{"formula": "Ir2CaO6", "sg": "P-31m, #162", "xc": "r²SCAN", "rms displacement at 298 K (Ca, c) [Å]": 0.080, "rms displacement at 298 K (Ca, perpendicular to c) [Å]": 0.089, "rms displacement at 298 K (Ir, c) [Å]": 0.080, "rms displacement at 298 K (Ir, perpendicular to c) [Å]": 0.062, "rms displacement at 298 K (O, c) [Å]": 0.097, "rms displacement at 298 K (O, perpendicular to c) [Å]": 0.084}
{"formula": "TbKS2", "sg": "R-3m, #166", "xc": "r²SCAN+rVV10", "rms displacement at 298 K (K, c) [Å]": 0.107, "rms displacement at 298 K (K, perpendicular to c) [Å]": 0.122, "rms displacement at 298 K (Tb, c) [Å]": 0.094, "rms displacement at 298 K (Tb, perpendicular to c) [Å]": 0.080, "rms displacement at 298 K (S, c) [Å]": 0.092, "rms displacement at 298 K (S, perpendicular to c) [Å]": 0.089}
{"formula": "GaNaK2As2", "sg": "Ibam, #72", "xc": "r²SCAN+rVV10", "rms displacement at 298 K (K, a) [Å]": 0.152, "rms displacement at 298 K (K, b) [Å]": 0.144, "rms displacement at 298 K (K, c) [Å]": 0.160, "rms displacement at 298 K (Na, a) [Å]": 0.124, "rms displacement at 298 K (Na, b) [Å]": 0.153, "rms displacement at 298 K (Na, c) [Å]": 0.124}
{"formula": "ZnSr2AsP", "sg": "Cmc2_1, #36", "xc": "r²SCAN+rVV10", "rms displacement at 298 K (Sr, a) [Å]": 0.099, "rms displacement at 298 K (Sr, b) [Å]": 0.106, "rms displacement at 298 K (Sr, c) [Å]": 0.111, "rms displacement at 298 K (Zn, a) [Å]": 0.092, "rms displacement at 298 K (Zn, b) [Å]": 0.152, "rms displacement at 298 K (Zn, c) [Å]": 0.142}
{"formula": "MgSe2", "sg": "Pnnm, #58", "xc": "r²SCAN", "rms displacement at 298 K (Mg, a) [Å]": 0.112, "rms displacement at 298 K (Mg, b) [Å]": 0.109, "rms displacement at 298 K (Mg, c) [Å]": 0.126, "rms displacement at 298 K (Se, a) [Å]": 0.091, "rms displacement at 298 K (Se, b) [Å]": 0.095, "rms displacement at 298 K (Se, c) [Å]": 0.119}
{"formula": "IrNbSi", "sg": "Pnma, #62", "xc": "r²SCAN", "rms displacement at 298 K (Si, a) [Å]": 0.060, "rms displacement at 298 K (Si, b) [Å]": 0.058, "rms displacement at 298 K (Si, c) [Å]": 0.060}
{"formula": "Cd4MgS5", "sg": "R3m, #160", "xc": "r²SCAN+rVV10", "rms displacement at 298 K (Mg, c) [Å]": 0.124, "rms displacement at 298 K (Mg, perpendicular to c) [Å]": 0.120, "rms displacement at 298 K (Cd, c) [Å]": 0.139, "rms displacement at 298 K (Cd, perpendicular to c) [Å]": 0.138, "rms displacement at 298 K (S, c) [Å]": 0.123, "rms displacement at 298 K (S, perpendicular to c) [Å]": 0.122}
{"formula": "RuNb2B2", "sg": "P4/mnc, #128", "xc": "r²SCAN", "rms displacement at 298 K (Nb, c) [Å]": 0.054, "rms displacement at 298 K (Nb, perpendicular to c) [Å]": 0.051, "rms displacement at 298 K (Ru, c) [Å]": 0.058, "rms displacement at 298 K (Ru, perpendicular to c) [Å]": 0.051, "rms displacement at 298 K (B, c) [Å]": 0.065, "rms displacement at 298 K (B, perpendicular to c) [Å]": 0.066}
{"formula": "Sr5Ge2N6", "sg": "C2/c, #15", "xc": "r²SCAN", "rms displacement at 298 K (N, a) [Å]": 0.107, "rms displacement at 298 K (N, b) [Å]": 0.103, "rms displacement at 298 K (N, c) [Å]": 0.089}
{"formula": "CrCaO3", "sg": "Pnma, #62", "xc": "r²SCAN+U", "rms displacement at 298 K (Ca, a) [Å]": 0.080, "rms displacement at 298 K (Ca, b) [Å]": 0.079, "rms displacement at 298 K (Ca, c) [Å]": 0.077, "rms displacement at 298 K (Cr, a) [Å]": 0.054, "rms displacement at 298 K (Cr, b) [Å]": 0.063, "rms displacement at 298 K (Cr, c) [Å]": 0.054}
{"formula": "Mg6Se5S", "sg": "C2/m", "xc": "r²SCAN", "rms displacement at 298 K (S, a) [Å]": 0.088, "rms displacement at 298 K (S, b) [Å]": 0.088, "rms displacement at 298 K (S, c) [Å]": 0.088}
{"formula": "TiGeO4", "sg": "Cmmm, #65", "xc": "r²SCAN", "rms displacement at 298 K (O, a) [Å]": 0.067, "rms displacement at 298 K (O, b) [Å]": 0.069, "rms displacement at 298 K (O, c) [Å]": 0.060}